Task: estimate the r²SCAN+rVV10 result for zinc oxide (112̄0) [P6₃mc] on AlGa₃N₄ (010) [Cm] [wurtzite (11-20)].
Answer: work of separation (WoS) 3.75 J/m2, shortest nearest-neighbor distance across the interface 1.82 angstrom and interfacial dipole shift -0.189 eV